Calculated properties

crystal	space group	system	theory	result
Sr4OBr6	P63mc	-	r²SCAN+rVV10	mean phonon frequency (Sr) 114 cm-1; mean phonon frequency (O) 353 cm-1; mean phonon frequency (Br) 97 cm-1
lanthanum oxytelluride	I4/mmm	N atom occupying a Te lattice site	r²SCAN with HSE06 band edges	zero phonon line (hole capture at charge -1) 1.57 eV; relaxation energy (hole capture at charge -1) 0.81 eV; mean phonon energy (hole capture at charge -1) 26 meV; lower bound on the Huang Rhys factor (hole capture at charge -1) 31.5; classical barrier to nonradiative capture (hole capture at charge -1) 0.17 eV; emission peak if radiative (hole capture at charge -1) 0.75 eV
AgMnSe2	R3m	-	r2SCAN	shear modulus 12.1 GPa; Young's modulus 34.0 GPa; Poisson ratio 0.41; density 6.10 g/cm³; hydrostatic bulk modulus 60.6 GPa; universal anisotropy index 6.4
In(OH)3	R-3	-	r2SCAN	electrons per atom (filled shells, In 5s) 0.6; band centre from the valence band top (filled shells, In 5s) -4.92 eV; electrons per atom (filled shells, In 5p) 0.7; band centre from the valence band top (filled shells, In 5p) -3.10 eV; electrons per atom (filled shells, O 2p) 5.0; band centre from the valence band top (filled shells, O 2p) -2.40 eV